DFT results

Q: What does r²SCAN give for hexagonal TaWGe (space group P-62m)?
A: The interband imaginary permittivity ε″ at 0.5 eV is 52, the interband imaginary permittivity ε″ at 0.75 eV is 31, the interband imaginary permittivity ε″ at 1 eV is 24, the interband imaginary permittivity ε″ at 1.25 eV is 24, the interband imaginary permittivity ε″ at 1.5 eV is 27 and the interband imaginary permittivity ε″ at 2 eV is 30.

Task: estimate the r²SCAN result for rhombohedral Fe6IrSi (space group R-3m) (keeping the Fe6IrGa lattice).
Answer: magnetization M 2.16 μB per atom

Q: What does r2SCAN+U shifted to the HSE06 gap give for cubic Cs2KUBr6 (space group Fm-3m)?
A: The direct absorption coefficient at 589 nm is 0.00 per μm and the ideal solar cell efficiency for a 0.5 μm thick absorber with direct absorption only is 4.4 %.

Task: estimate the r²SCAN result for Pb2As3O6Br (space group P21/m).
Answer: ε_s 25.6

Task: estimate the r²SCAN result for monoclinic La3Ag4In7 (space group C2/m).
Answer: product of resistivity and electron mean free path along the least favourable axis 42.0 ×10⁻¹⁶ Ω m²

Q: What does r2SCAN+rVV10 give for the β-WP2(010)/tetragonal MgSiAs2(100) interface (remark: this method failed a lab check: work of separation)?
A: The interfacial work of separation is 1.34 J m⁻².

Q: What does LDA give for RbAgTe (space group P-6m2)?
A: The stiffness matrix element C13 is 11.78 GPa, the stiffness matrix element C33 is 33.98 GPa, the stiffness matrix element C44 is 12.44 GPa, the Poisson's ratio from the Hill-averaged bulk and shear moduli is 0.273, the longitudinal wave velocity of the polycrystalline aggregate is 3.162 km/s and the v_t (polycrystal) is 1.767 km/s.

Task: estimate the r²SCAN result for TaCoPd2 (space group Amm2).
Answer: cobalt electric field gradient (V_zz) 2.97 ×10²¹ V/m², Co-site field-gradient asymmetry parameter 0.72, absolute value of the nuclear quadrupole coupling constant of cobalt 30.1 MHz and highest NQR transition frequency for Co 6.11 MHz

Task: estimate the HSE06 result for orthorhombic Zr3CuAs (space group Cmcm) (remark: doubtful: it relaxed to a cell whose proportions differ from the given one's by over 8%).
Answer: average volume per atom 20.5 Å³ per atom

Task: estimate the r2SCAN+rVV10 with HSE06 band edges result for a tetragonal CuAl2(110)/rhombohedral InGaZnO4(11-20) stack (remark: this method failed a lab check: a barrier's change between two metals on one substrate).
Answer: barrier height Φ_Bn -0.14 eV and barrier height Φ_Bp 3.13 eV

Q: What does HSE06 give for monoclinic Sr2Np2O7 (space group P2_1/m)?
A: The theoretical lowest direct bandgap is 2.97 eV.

Q: What does r²SCAN give for rhombohedral PtHgF6 (space group R-3) (keeping the NiHgF6 lattice)?
A: The theoretical direct gap E_g,dir is 2.537 eV.